Calculated properties

Within r²SCAN+rVV10, AuTeI3 (P1) is found to have a formation enthalpy of -0.02 eV/atom.
TaSe2F (Imma) was studied in SevenNet-0 (machine-learned potential), where its formation enthalpy equals -1.03 eV/atom.
Within r2SCAN, Pd2HgRb3F9 (P-3m1) is found to have a formation enthalpy of -2.14 eV/atom.
Within r2SCAN, HgAs2O6 (P-31m) is found to have a formation enthalpy of -1.14 eV/atom.
Sn2Cs2Br4ClI (Amm2) was studied in PBEsol, where its formation enthalpy equals -1.35 eV/atom.
Within PBEsol, RbCaCl3 (rubidium calcium chloride) (P4/mbm) is found to have a formation enthalpy of -2.32 eV/atom.
Rh2Se3 (R-3c) was studied in r2SCAN, where its formation enthalpy equals -0.51 eV/atom.
Within r2SCAN, Ga3CuP2Se2 (P-4m2) is found to have a formation enthalpy of -0.54 eV/atom.
Rh2Dy5O12 (C2/m) was studied in r2SCAN, where its formation enthalpy equals -2.91 eV/atom.
Er2HoLi3Te6 (C2/m) was studied in r²SCAN+rVV10, where its formation enthalpy equals -1.51 eV/atom.
Within r2SCAN, Sn3In2Mg4 (P-1) is found to have a formation enthalpy of -0.06 eV/atom.
Al2Ba2Te5 (P1) was studied in r2SCAN, where its formation enthalpy equals -1.16 eV/atom.
Within r2SCAN, Ga2Pt3Tm (P6_3/mmc) is found to have a formation enthalpy of -1.05 eV/atom.
Within HSE06, In8CuAuNi2 (P422) is found to have a formation enthalpy of -0.15 eV/atom.
Ti3Pb2Ba2GeO12 (R3m) was studied in r²SCANh, where its formation enthalpy equals -2.72 eV/atom.
Ca3WO6 (tricalcium tungstate) (R-3) was studied in r2SCAN, where its formation enthalpy equals -3.07 eV/atom. In experiments on Ca3WO6 (P21/c), the formation enthalpy is -2930.5 kJ/mol (298 K).
CdSiO3 (cadmium metasilicate) (Pm-3m) was studied in HSE06, where its formation enthalpy equals -1.87 eV/atom. In experiments on CdSiO3 (phase not stated), the formation enthalpy is -284.5 kcal/mol (298 K).
TiCaN2 (I4_1/amd) was studied in MS0 (remark: doubtful: it includes the strain energy of another functional's geometry), where its formation enthalpy equals -1.29 eV/atom.
Within r2SCAN, Sc4YSi4 (P2_12_12_1) is found to have a formation enthalpy of -0.85 eV/atom.
Within PBEsol, Sc4CdP4Se (R3m) is found to have a formation enthalpy of -0.85 eV/atom.
Mg2Au4Y (I4/mmm) was studied in r2SCAN, where its formation enthalpy equals -0.74 eV/atom.
Sr2CuO2Cl2 (I4/mmm) was studied in revPBE (remark: it relaxed far from the starting structure), where its formation enthalpy equals -1.96 eV/atom.
Within r2SCAN, Sr5O4 (P4/nmm) is found to have a formation enthalpy of -2.60 eV/atom.
Within r2SCAN, Mo3TiK2O12 (R-3m) is found to have a formation enthalpy of -2.32 eV/atom.